With r²SCAN+U+rVV10, we obtain for Cu2HgO4 [I41/a] a magnetic moment of 0.00 μB per formula unit. With DFT-HSE06, we obtain for Mn2Ga2S5 [P63/mmc] (remark: not the ground state) a magnetic moment of 9.99 μB per formula unit. With DFT-r2SCAN, we obtain for NdGeBi [Cmcm] (remark: another spin order may be lower) a magnetic moment of 3.26 μB per formula unit. With DFT-r2SCAN, we obtain for RbK2Li9Nb12O24 [P-31m] a magnetic moment of 0.00 μB per formula unit. With DFT-PBE, we obtain for NaNbO3 [P21/c] a magnetic moment of 0.00 μB per formula unit. Calculations on Lu2CuO4 [I4/mmm] with r²SCAN+U yield a magnetic moment of 0.00 μB per formula unit. Calculations on KZnAs [P63/mmc] with DFT-r2SCAN yield a magnetic moment of 0.00 μB per formula unit. Calculations on YOBr [Pmmn] with r²SCAN+rVV10 yield a magnetic moment of 0.00 μB per formula unit. Calculations on NbTeCl [R3m] with r²SCAN+rVV10 yield a magnetic moment of 0.00 μB per formula unit. Calculations on PuAs [Fm-3m] with PBEsol+SOC (remark: other calculations of this phase find no net moment) yield a magnetic moment of 4.53 μB per formula unit. Calculations on MnHfF6 [R-3] with DFT-HSE06 (remark: other calculations of this phase find no net moment) yield a magnetic moment of 5.00 μB per formula unit. Calculations on Gd2Mg3Ni2 [Cmmm] with DFT-r2SCAN yield a magnetic moment of 0.00 μB per formula unit. With r²SCAN+U, we obtain for K2V3O8 [P4bm] a magnetic moment of 1.00 μB per formula unit. Calculations on Cs2Sr2SbAsO6 [P-3] with DFT-r2SCAN yield a magnetic moment of 0.00 μB per formula unit. With DFT-r2SCAN, we obtain for BeAl2O4 [P-3m1] a magnetic moment of 0.00 μB per formula unit. With r²SCAN+rVV10, we obtain for Rb3Li2I5 [Imm2] a magnetic moment of 0.00 μB per formula unit.